First-principles data

[DFT-PBEsol] triclinic Pd₄Ge (No. 2): electronic density of states near the Fermi level (within about 0.2 eV) = 0.516 states/eV per atom
[r2SCAN+U] MnZrO3 (P63cm): mean Mn Bader volume = 11.1 Å3, mean Zr Bader volume = 10.1 Å3, mean O Bader volume = 13.3 Å3
[DFT-r2SCAN] MgCu3Al2 (P4/mmm): average Mg Bader charge = 1.57 e, average Cu Bader charge = -1.51 e, average Al Bader charge = 1.47 e
[DFT-r2SCAN] ZrPtGa5 (P4/mmm): minimum Pt–Ga interatomic distance = 2.56 Å, shortest Ga–Ga distance = 2.81 Å, minimum Zr–Ga interatomic distance = 2.87 Å
[DFT-r2SCAN] tetragonal Cr₃MnPt₁₂ (No. 123): mean Cr Bader volume = 9.4 Å3, mean Mn Bader volume = 9.6 Å3, mean Pt Bader volume = 16.7 Å3
[M11] trigonal HgZn₅S₅Se (No. 156), ε_[0001] = -1.6%, uniaxial: calculated direct band gap = 6.740 eV, median energy of optical excitations = 12.05 eV
[DFT-r2SCAN] triclinic V₆Ga₂Al (No. 2): magnetization M = 0.00 Bohr magnetons per atom
[r2SCAN+U+rVV10] trigonal TlVSbI₆ (No. 149): me* (DOS) = 3.3 m_e, effective conduction band density of states (300 K) = 1.5e+20 cm⁻³, E(next same-spin CB) − E(lowest CB) = 0.00 eV, effective mass of holes = 7.3 m_e, valence-band density-of-states effective mass = 6.8 m_e, valence band effective density of states Nv at room temperature = 4.5e+20 cm⁻³
[DFT-r2SCAN] tetragonal Sc₂Ni₃IrSn₄ (No. 115): magnetic moment at the Ir site = 0.14 Bohr magnetons
[SevenNet-l3i5 (machine-learned potential)] trigonal SrGa₂Ge₂O₈ (No. 147): formation energy from the elements = -2.00 eV/atom
[DFT-HSE06] triclinic C₁₃H₁₃N₅O (No. 2): calculated Eg = 4.25 eV
[DFT-r2SCAN] orthorhombic ScZr (No. 62): single-crystal elastic constant C44 = 39.6 GPa, single-crystal elastic constant C55 = 47.7 GPa, single-crystal elastic constant C66 = 38.3 GPa
[r2SCAN+rVV10 shifted to the HSE06 gap] La6US12 (R-3): calculated energy difference ΔE (absorption onset minus band gap) = 0.36 eV, direct absorption onset at α = 10 μm⁻¹ = 2.86 eV, α at 589 nm (direct transitions only) = 0.40 per μm, theoretical maximum power conversion efficiency of a 0.5 μm thick solar cell from direct absorption = 13.4 %
[DFT-r2SCAN] tetragonal Rh₄PdBe₅ (No. 123): ε2^inter(0.5 eV) = 57, ε2^inter(0.75 eV) = 34, ε2^inter(1 eV) = 18, ε2^inter(1.25 eV) = 13, ε2^inter(1.5 eV) = 9.9, ε2^inter(2 eV) = 8.9
[DFT-r2SCAN] DyNi12B6 (R-3m): modulus of rigidity = 106 GPa, Young's modulus = 273 GPa, ν = 0.29, ρ = 8.28 g/cm^3, incompressibility K = 216 GPa, universal anisotropy = 0.19
[r2SCAN+rVV10] amorphous silicon aluminum oxynitride (Si₀.₈₁Al₀.₁₉O₀.₇₉₉N₀.₇₃₇) (remark: a learned potential made the glass): mass density = 2.87 g/cm^3